DFT results

Sr7Os4O19 (C2/m), at 600 K | r2SCAN meta-GGA | lattice thermal conductivity (a): 0.96 W/(m K) | lattice thermal conductivity (b): 1.4 W/(m K) | lattice thermal conductivity (c): 1.2 W/(m K)
orthorhombic hafnium oxide (HfO2) (Pbcn) | r2SCAN meta-GGA | formation energy: -3.8 eV/atom; vs expt.: HfO2 (phase not stated): formation enthalpy -271.5 kcal/mol (298 K)